Q: What does r2SCAN give for the (0001) surface plane of Ba3NiO4 (space group R-3c, No. 167) (remark: with the H2O split)?
A: The adsorption energy of H2O on a metal or metalloid ion is -2.60 eV.